HSE06+SOC gives conduction electrons in CaP2 (P2_1/c, No. 14) a peak thermoelectric power factor per relaxation time at 300 K of 10 ×10¹⁰ W/(m K² s), a peak thermoelectric power factor per relaxation time at 600 K of 28 ×10¹⁰ W/(m K² s) and a peak thermoelectric power factor per relaxation time at 900 K of 44 ×10¹⁰ W/(m K² s).
HSE06+SOC gives electrons in InSbSe2 (R-3m) a peak thermoelectric power factor per relaxation time at 300 K of 20 ×10¹⁰ W/(m K² s), a peak thermoelectric power factor per relaxation time at 600 K of 54 ×10¹⁰ W/(m K² s) and a peak thermoelectric power factor per relaxation time at 900 K of 95 ×10¹⁰ W/(m K² s).
r2SCAN+SOC gives conduction electrons in cubic double perovskite Pb2MgWO6 a maximum PF/τ at 300 K with a Seebeck coefficient of at least 100 μV/K in magnitude of 16 ×10¹⁰ W/(m K² s).
r2SCAN+SOC gives holes in orthorhombic MgSnN2 a maximum PF/τ at 300 K with a Seebeck coefficient of at least 100 μV/K in magnitude of 9.2 ×10¹⁰ W/(m K² s).
r2SCAN+SOC gives holes in BaSe2S (P-42_1m, No. 113) (remark: The undoped crystal's own electrons and holes change the coefficient by 10 μV/K or more up to 10¹⁸ per cm³ at 900 K, and the second set's often at heavier doping and lower temperature too. Those values hang on the gap, and on giving electrons and holes the same relaxation time. r2SCAN usually makes a gap too narrow. HSE06 gives these bands a gap of 1.86 eV) a peak thermoelectric power factor per relaxation time at 300 K of 21 ×10¹⁰ W/(m K² s), a peak thermoelectric power factor per relaxation time at 600 K of 46 ×10¹⁰ W/(m K² s) and a peak thermoelectric power factor per relaxation time at 900 K of 56 ×10¹⁰ W/(m K² s).
r2SCAN+SOC predicts that holes in trigonal K3NaCr2O8 (remark: The holes are so heavy that they may hop rather than move in bands, which the calculation assumes) has a peak thermoelectric power factor per relaxation time at 300 K of 22 ×10¹⁰ W/(m K² s), a peak thermoelectric power factor per relaxation time at 600 K of 25 ×10¹⁰ W/(m K² s) and a peak thermoelectric power factor per relaxation time at 900 K of 24 ×10¹⁰ W/(m K² s).
HSE06+SOC predicts that holes in Ba2Si5N8 (Pmn2_1, No. 31) has a peak thermoelectric power factor per relaxation time at 300 K of 16 ×10¹⁰ W/(m K² s), a peak thermoelectric power factor per relaxation time at 600 K of 24 ×10¹⁰ W/(m K² s) and a peak thermoelectric power factor per relaxation time at 900 K of 27 ×10¹⁰ W/(m K² s).
HSE06+SOC gives holes in BaAgGaF6 (P312, No. 149) (remark: The holes are so heavy that they may hop rather than move in bands, which the calculation assumes) a peak thermoelectric power factor per relaxation time at 300 K of 2.5 ×10¹⁰ W/(m K² s), a peak thermoelectric power factor per relaxation time at 600 K of 1.9 ×10¹⁰ W/(m K² s) and a peak thermoelectric power factor per relaxation time at 900 K of 1.5 ×10¹⁰ W/(m K² s).
r2SCAN+SOC gives holes in enargite-type Cu3PSe4 (remark: The undoped crystal's own electrons and holes change the coefficient by 10 μV/K or more up to 10¹⁹ per cm³ at 600 K and up to 10²⁰ at 900 K, and the second set's often at heavier doping and lower temperature too. Those values, of which some even have their sign reversed, hang on the gap, and on giving electrons and holes the same relaxation time. r2SCAN usually makes a gap too narrow. HSE06 gives these bands a gap of 1.02 eV) a maximum PF/τ at 300 K with a Seebeck coefficient of at least 100 μV/K in magnitude of 6.0 ×10¹⁰ W/(m K² s).
HSE06+SOC gives electrons in NH4Al(CO3)(OH)2 (Pnma) a peak thermoelectric power factor per relaxation time at 300 K of 3.3 ×10¹⁰ W/(m K² s), a peak thermoelectric power factor per relaxation time at 600 K of 10 ×10¹⁰ W/(m K² s) and a peak thermoelectric power factor per relaxation time at 900 K of 18 ×10¹⁰ W/(m K² s).
HSE06+SOC predicts that holes in SrCa(O2)2 (C2/m, No. 12) has a peak thermoelectric power factor per relaxation time at 300 K of 22 ×10¹⁰ W/(m K² s), a peak thermoelectric power factor per relaxation time at 600 K of 44 ×10¹⁰ W/(m K² s) and a peak thermoelectric power factor per relaxation time at 900 K of 54 ×10¹⁰ W/(m K² s).
HSE06+SOC predicts that holes in BaCaMgP2 (Cmc2_1, No. 36) has a maximum PF/τ at 300 K with a Seebeck coefficient of at least 100 μV/K in magnitude of 4.3 ×10¹⁰ W/(m K² s).
HSE06+SOC gives conduction electrons in Zr2NiRuSb2 (I-42d, No. 122) a peak thermoelectric power factor per relaxation time at 300 K of 6.5 ×10¹⁰ W/(m K² s), a peak thermoelectric power factor per relaxation time at 600 K of 18 ×10¹⁰ W/(m K² s) and a peak thermoelectric power factor per relaxation time at 900 K of 32 ×10¹⁰ W/(m K² s).
r2SCAN+SOC gives holes in perovskite SrTaO2N (remark: The undoped crystal's own electrons and holes change the coefficient by 10 μV/K or more up to 10¹⁸ per cm³ at 900 K, and the second set's often at heavier doping and lower temperature too. Those values hang on the gap, and on giving electrons and holes the same relaxation time. r2SCAN usually makes a gap too narrow. HSE06 gives these bands a gap of 1.94 eV) a maximum PF/τ at 300 K with a Seebeck coefficient of at least 100 μV/K in magnitude of 12 ×10¹⁰ W/(m K² s).
HSE06+SOC gives holes in Cs2LiVS4 (Fddd, No. 70) a peak thermoelectric power factor per relaxation time at 300 K of 8.6 ×10¹⁰ W/(m K² s), a peak thermoelectric power factor per relaxation time at 600 K of 15 ×10¹⁰ W/(m K² s) and a peak thermoelectric power factor per relaxation time at 900 K of 19 ×10¹⁰ W/(m K² s).
HSE06+SOC gives holes in BaScF5 (C2/c, No. 15) (remark: The holes are so heavy that they may hop rather than move in bands, which the calculation assumes) a peak thermoelectric power factor per relaxation time at 300 K of 8.3 ×10¹⁰ W/(m K² s), a peak thermoelectric power factor per relaxation time at 600 K of 9.0 ×10¹⁰ W/(m K² s) and a peak thermoelectric power factor per relaxation time at 900 K of 9.6 ×10¹⁰ W/(m K² s).
HSE06+SOC gives holes in BN (P-6m2, No. 187) a peak thermoelectric power factor per relaxation time at 300 K of 27 ×10¹⁰ W/(m K² s), a peak thermoelectric power factor per relaxation time at 600 K of 59 ×10¹⁰ W/(m K² s) and a peak thermoelectric power factor per relaxation time at 900 K of 91 ×10¹⁰ W/(m K² s).
HSE06+SOC predicts that conduction electrons in PNF2 (Cmc2_1, No. 36) has a peak thermoelectric power factor per relaxation time at 300 K of 20 ×10¹⁰ W/(m K² s), a peak thermoelectric power factor per relaxation time at 600 K of 43 ×10¹⁰ W/(m K² s) and a peak thermoelectric power factor per relaxation time at 900 K of 66 ×10¹⁰ W/(m K² s).
r2SCAN+SOC gives holes in Hf(CN2)2 (Pbcn, No. 60) a peak thermoelectric power factor per relaxation time at 600 K of 21 ×10¹⁰ W/(m K² s) and a peak thermoelectric power factor per relaxation time at 900 K of 27 ×10¹⁰ W/(m K² s).
HSE06+SOC predicts that conduction electrons in Ag2Zn2TeO6 (C2/m, No. 12) has a peak thermoelectric power factor per relaxation time at 300 K of 2.7 ×10¹⁰ W/(m K² s), a peak thermoelectric power factor per relaxation time at 600 K of 7.6 ×10¹⁰ W/(m K² s) and a peak thermoelectric power factor per relaxation time at 900 K of 14 ×10¹⁰ W/(m K² s).
HSE06+SOC gives holes in Nb2Ir2InSb (I-42d, No. 122) a maximum PF/τ at 300 K with a Seebeck coefficient of at least 100 μV/K in magnitude of 5.9 ×10¹⁰ W/(m K² s) and a maximum PF/τ at 600 K with a Seebeck coefficient of at least 100 μV/K in magnitude of 24 ×10¹⁰ W/(m K² s).
HSE06+SOC predicts that holes in K2SO4 (Pnma, No. 62) (remark: The holes are so heavy that they may hop rather than move in bands, which the calculation assumes) has a peak thermoelectric power factor per relaxation time at 300 K of 7.9 ×10¹⁰ W/(m K² s), a peak thermoelectric power factor per relaxation time at 600 K of 10 ×10¹⁰ W/(m K² s) and a peak thermoelectric power factor per relaxation time at 900 K of 9.2 ×10¹⁰ W/(m K² s).
HSE06+SOC predicts that holes in CaYAlO4 (I4mm, No. 107) has a peak thermoelectric power factor per relaxation time at 300 K of 10 ×10¹⁰ W/(m K² s), a peak thermoelectric power factor per relaxation time at 600 K of 30 ×10¹⁰ W/(m K² s) and a peak thermoelectric power factor per relaxation time at 900 K of 53 ×10¹⁰ W/(m K² s).
r2SCAN+SOC gives electrons in BaCuScSe3 (Cmcm) (remark: The undoped crystal's own electrons and holes change the coefficient by 10 μV/K or more up to 10¹⁸ per cm³ at 900 K, and the second set's often at heavier doping and lower temperature too. Those values hang on the gap, and on giving electrons and holes the same relaxation time. r2SCAN usually makes a gap too narrow. HSE06 gives these bands a gap of 1.37 eV) a peak thermoelectric power factor per relaxation time at 300 K of 4.3 ×10¹⁰ W/(m K² s), a peak thermoelectric power factor per relaxation time at 600 K of 12 ×10¹⁰ W/(m K² s) and a peak thermoelectric power factor per relaxation time at 900 K of 22 ×10¹⁰ W/(m K² s).